Simulation summary

compound; space group; system; functional; remark; result
cubic LaGaO3; -; electron carriers; r²SCAN + SOC; -; "absolute Seebeck coefficient S(T = 900 K) at doping level N = 1e+18 cm⁻³ -641 μV/K; absolute Seebeck coefficient S(T = 900 K) at doping level N = 1e+19 cm⁻³ -444 μV/K; absolute Seebeck coefficient S(T = 900 K) at doping level N = 1e+20 cm⁻³ -251 μV/K; absolute Seebeck coefficient S(T = 900 K) at doping level N = 1e+21 cm⁻³ -93 μV/K"
BaAg2GeSeS3; Cm; hole carriers; HSE06 + SOC; -; "absolute Seebeck coefficient S(T = 900 K) at doping level N = 1e+18 cm⁻³ 560 μV/K; absolute Seebeck coefficient S(T = 900 K) at doping level N = 1e+19 cm⁻³ 363 μV/K; absolute Seebeck coefficient S(T = 900 K) at doping level N = 1e+20 cm⁻³ 181 μV/K; absolute Seebeck coefficient S(T = 900 K) at doping level N = 1e+21 cm⁻³ 84 μV/K"
CaZn2As2; P-3m1; holes; r²SCAN + SOC; The undoped crystal's own electrons and holes change the coefficient by 10 μV/K or more up to 10¹⁸ per cm³ at 900 K, and the second set's often at heavier doping and lower temperature too. Those values hang on the gap, and on giving electrons and holes the same relaxation time. r2SCAN usually makes a gap too narrow. HSE06 gives these bands a gap of 1.18 eV; "absolute Seebeck coefficient S(T = 900 K) at doping level N = 1e+18 cm⁻³ 362 μV/K; absolute Seebeck coefficient S(T = 900 K) at doping level N = 1e+19 cm⁻³ 375 μV/K; absolute Seebeck coefficient S(T = 900 K) at doping level N = 1e+20 cm⁻³ 200 μV/K; absolute Seebeck coefficient S(T = 900 K) at doping level N = 1e+21 cm⁻³ 82 μV/K"
Li(NH3)I; Cmc2_1; electron carriers; r²SCAN + SOC; -; "absolute Seebeck coefficient S(T = 900 K) at doping level N = 1e+18 cm⁻³ -518 μV/K; absolute Seebeck coefficient S(T = 900 K) at doping level N = 1e+19 cm⁻³ -322 μV/K; absolute Seebeck coefficient S(T = 900 K) at doping level N = 1e+20 cm⁻³ -143 μV/K"